DFT results

vdW-DF3-opt2 gives ScAuSe₂ (space group P3̄m1) a unit cell volume of 85.17 Å³ and a number of formula units Z of 1.

DFT (r2SCAN) gives spinel cadmium gallate (space group Fd3̄m) a cell volume (56 atoms) of 639.0 Å³ and a volume per atom of 11.41 Å³.

r2SCAN+U gives KTl₂Ni₂F₇ (space group I4/mmm) a volume of the conventional unit cell of 359.0 Å³ and a number of atoms in the cell of 24.

optB88-vdW predicts that moncheite (platinum ditelluride) (remark: doubtful: it relaxed to a cell whose proportions differ from the given one's by over 8%) has a unit cell volume of 81.13 Å³ and a number of formula units Z of 1.

HSEsol predicts that Ru₈Si (space group I4/mmm) has a unit cell volume (18 atoms) of 234.0 Å³.

DFT (LDA) gives SrCuGa (space group P63/mmc) a cell volume V of 131.7 Å³ and a number of formula units Z of 2.

DFT (PBEsol) gives WNb₂MoO₁₀ (space group P4̄m2) a conventional cell volume of 195.4 Å³ and a number of formula units Z of 1.

DFT (PBEsol) predicts that 2H-barium manganite (space group P6₃/mmc) (remark: not the ground state) has a conventional cell volume of 135.1 Å³ and a number of atoms in the cell of 10.

r2SCAN+U predicts that ZnMoF5 (space group C2/c) has a volume of the unit cell (28 atoms) of 383.3 Å³.

r2SCAN+rVV10 predicts that IrSb₃Se₃S₅ (space group Cm) has a cell volume (Z = 2) of 561.3 Å³.

DFT (PBEsol) predicts that TiGe₂ (titanium digermanide) (space group P6/mmm) has a cell volume V (3 atoms) of 48.15 Å³.

hybrid DFT (HSE06) predicts that Ca2CdZnO4 (space group I-42m) has a volume of the conventional unit cell of 249.0 Å³ and a number of formula units Z of 2.

DFT (r2SCAN) gives Ce3Rh2Ga2 (space group Pbcm) a unit cell volume (Z = 4) of 625.5 Å³.

PBE+D3 predicts that In₂GaSb₃ (space group I4̄m2) has a cell volume (Z = 2) of 405.5 Å³.

PBE+D3(BJ) gives β-BiI (space group C2/m) a unit-cell volume of 630.7 Å³, a number of atoms in the cell of 16 and a volume per atom of 39.42 Å³.

DFT (r2SCAN) gives ZnCN₂ (zinc cyanamide) (space group I4̄2d) a unit cell volume of 417.6 Å³, a number of atoms in the cell of 32 and a volume per atom of 13.05 Å³.

DFT (r2SCAN) predicts that Na₂MgH₄ (space group I4/mmm) has a unit cell volume (Z = 2) of 170.1 Å³ and a volume per atom of 12.15 Å³.

DFT (PBEsol) gives GdPdBi (space group P4/nmm) a unit cell volume of 157.6 Å³ and a number of atoms in the cell of 6.

DFT (r2SCAN) gives LiReO4 (space group I41cd) a unit cell volume of 1408 Å³ and a number of formula units Z of 16.

vdW-DF2 gives rorisite (CaFCl) (space group P4/nmm) a conventional cell volume (Z = 2) of 110.3 Å³.

DFT (r2SCAN) gives Dy2O3 (space group R-3c) a volume of the unit cell (hexagonal axes, Z = 6) of 435.3 Å³.

DFT (LDA) predicts that Rb2CaBr2I2 (space group I4/mmm) has a volume of the conventional unit cell of 530.2 Å³, a number of formula units Z of 2 and a volume per atom of 37.87 Å³.

vdW-DF-cx gives Be₃CdS₂Te₂ (space group R3m) a unit cell volume (hexagonal axes) of 505.0 Å³ and a number of atoms in the cell of 24.

PBE+D3(BJ) gives SiC (silicon carbide) (space group P6₃/mmc) a conventional cell volume of 33.27 Å³ and a number of formula units Z of 2.